Task: estimate the r²SCAN+rVV10 result for Rb2AuTaSe4 (Fddd).
Answer: unit cell volume (Z = 8) 1997 Å³